Simulation summary

| compound | space group | case | method | result | expt. |
|---|---|---|---|---|---|
| RuAsTe | P21/c | - | MACE-MPA-0 (machine-learned potential) | softest optical mode frequency at q = 0 (negative if unstable) 88.42 cm⁻¹ | - |
| tetragonal WRh4 | I4/m, tetragonal | - | PBEsol | softest optical mode frequency at q = 0 (negative if unstable) 140.3 cm⁻¹ | - |
| orthorhombic IrPt2Ag | Pmmm, orthorhombic | - | PET-OMat-S (machine-learned potential) | softest optical mode frequency at q = 0 (negative if unstable) 88.71 cm⁻¹ | - |
| Ga3N2As | P3m1 | +2% biaxial strain in the (10-10) plane, other dimensions held | r²SCAN | softest optical mode frequency at q = 0 (negative if unstable) 49.21 cm⁻¹ | - |
| Ta2ZrWC3 | R3m | - | PBEsol | softest optical mode frequency at q = 0 (negative if unstable) 61.34 cm⁻¹ | - |
| rhombohedral HfTeH2 | R-3m, rhombohedral | keeping the HfSeH2 lattice | r2SCAN+D3(BJ) | softest optical mode frequency at q = 0 (negative if unstable) 50.73 cm⁻¹ | - |
| ZnIn4N4S | R3m | -1% biaxial strain in the (0001) plane | PET-OMAD-S (machine-learned potential) | softest optical mode frequency at q = 0 (negative if unstable) 21.69 cm⁻¹ | - |
| hexagonal Cu6MgAl | P-6m2, hexagonal | - | PBEsol | softest optical mode frequency at q = 0 (negative if unstable) 106.2 cm⁻¹; basal-plane resistivity due to electron-phonon scattering at 300 K 6.012 uOhm cm; e-ph resistivity at 300 K (I ∥ c) 3.787 uOhm cm; dimensionless electron–phonon coupling λel-ph 0.235; electron MFP at 300 K 20.04 nm | - |
| chalcopyrite copper gallium sulfide | I-42d, tetragonal | under biaxial strain of -1.5% in the (001) plane | PBEsol | softest optical mode frequency at q = 0 (negative if unstable) 84.36 cm⁻¹ | - |
| trigonal CoNiCu | P3m1, trigonal | - | PBEsol | softest optical mode frequency at q = 0 (negative if unstable) 115.5 cm⁻¹ | - |
| monoclinic In2Al2N3P | Cm, monoclinic | ε_[001] = +1%, uniaxial | PET-OMat-S+D3(BJ) (machine-learned potential) | softest optical mode frequency at q = 0 (negative if unstable) 84.25 cm⁻¹ | - |
| rock-salt HfN | Fm-3m | +1.8% shear strain between [001] and [110] | vdW-DF3-opt2 | softest optical mode frequency at q = 0 (negative if unstable) 493.9 cm⁻¹ | - |
| tetragonal Ca3LaFe4C4 | I4mm, tetragonal | -1.5% biaxial (100) strain at constant perpendicular cell length | PBEsol | softest optical mode frequency at q = 0 (negative if unstable) 93.18 cm⁻¹ | - |
| K2CaTa2O7 | I4/mmm | - | r²SCAN | softest optical mode frequency at q = 0 (negative if unstable) -82.85 cm⁻¹; ε∞ (isotropic average) 3.831; mean long-wavelength refractive index 1.957; refractive index difference ne − no -0.102 | - |
| Ag2ZnHfTe4 | I-42m | - | r²SCAN | softest optical mode frequency at q = 0 (negative if unstable) 33.05 cm⁻¹ | - |
| tetragonal Ru6ZnSi | P4/mmm, tetragonal | - | PBEsol | softest optical mode frequency at q = 0 (negative if unstable) 86.69 cm⁻¹ | - |
| tetragonal Mg2AgInSe4 | I-42m, tetragonal | P = 4 GPa | PBEsol | softest optical mode frequency at q = 0 (negative if unstable) 22.18 cm⁻¹ | - |
| rhombohedral Sc4Al3N7 | R-3m, rhombohedral | - | r²SCAN | softest optical mode frequency at q = 0 (negative if unstable) 109.0 cm⁻¹; isotropic average of the lattice thermal conductivity tensor at 300 K 16.42 W/(m·K); lattice thermal conductivity perpendicular to the c axis at 300 K 16.10 W/(m·K); phonon thermal conductivity along the c-axis at 300 K 17.05 W/(m·K); mean phonon thermal conductivity κph at 300 K, excluding phonon-isotope scattering 16.42 W/(m·K) | - |
| tetragonal Mg4AuTl | I422, tetragonal | - | PET-OMat-S (machine-learned potential) | softest optical mode frequency at q = 0 (negative if unstable) 50.30 cm⁻¹ | - |
| hexagonal silica (SiO2) | P6_322, hexagonal | - | PBEsol | softest optical mode frequency at q = 0 (negative if unstable) -25.06 cm⁻¹; ε∞ (isotropic average) 2.163; mean long-wavelength refractive index 1.471; refractive index difference ne − no 0.005 | SiO2 (amorphous): refractive index 1.46 (infrared); SiO2 (phase not stated): electronic permittivity 2.3 (square of refractive index); SiO2 (quartz, P3121): size of the birefringence 0.009 (approximate value) |
| monoclinic Pb2SnI6 | C2/m, monoclinic | - | rVV10 | softest optical mode frequency at q = 0 (negative if unstable) 19.91 cm⁻¹ | - |
| tetragonal Ru2Ga3 | I4/mmm, tetragonal | ε_[100] = +0.75%, uniaxial | r²SCAN | softest optical mode frequency at q = 0 (negative if unstable) 108.3 cm⁻¹ | - |
| monoclinic Y3AgO6 | P2/m, monoclinic | - | MACE-MPA-0 (machine-learned potential) | softest optical mode frequency at q = 0 (negative if unstable) -132.7 cm⁻¹ | - |
| trigonal MgCd3Zn2S6 | P3m1, trigonal | - | PBEsol | softest optical mode frequency at q = 0 (negative if unstable) 28.80 cm⁻¹; ε∞ (isotropic average) 5.790; isotropic average of the lattice thermal conductivity tensor at 300 K 7.067 W/(m·K); lattice thermal conductivity perpendicular to the c axis at 300 K 8.314 W/(m·K); mean phonon thermal conductivity κph at 300 K, excluding phonon-isotope scattering 7.319 W/(m·K); mean long-wavelength refractive index 2.406 | - |
| tetragonal BiCuSeO | P4/nmm, tetragonal | P = 12 GPa | PBEsol | softest optical mode frequency at q = 0 (negative if unstable) 71.53 cm⁻¹ | - |
| CsPbAlCl6 | P312 | - | PBEsol | softest optical mode frequency at q = 0 (negative if unstable) -29.15 cm⁻¹; ε∞ (isotropic average) 2.875; mean long-wavelength refractive index 1.696; refractive index difference ne − no -0.173 | - |
| rhombohedral In4Al4NAs7 | R3m, rhombohedral | P = 1 GPa | PBEsol | softest optical mode frequency at q = 0 (negative if unstable) 25.17 cm⁻¹ | - |
| trigonal Li2BaSrSb2 | P-3m1, trigonal | keeping the Li2BaCaSb2 lattice | r²SCAN | softest optical mode frequency at q = 0 (negative if unstable) 76.61 cm⁻¹ | - |
| orthorhombic arsenic triselenide (As2Se3) | Pnma, orthorhombic | keeping the As2S3 lattice | rVV10 | softest optical mode frequency at q = 0 (negative if unstable) 16.79 cm⁻¹ | - |
| rhombohedral Sn2BiSbSe5 | R3m, rhombohedral | - | LDA | softest optical mode frequency at q = 0 (negative if unstable) 27.80 cm⁻¹ | - |
| orthorhombic ZrTa2C | Cmmm, orthorhombic | - | PET-OMat-S (machine-learned potential) | softest optical mode frequency at q = 0 (negative if unstable) 124.2 cm⁻¹ | - |
| RhAl2In | I-4m2 | - | PBEsol | softest optical mode frequency at q = 0 (negative if unstable) 82.59 cm⁻¹ | - |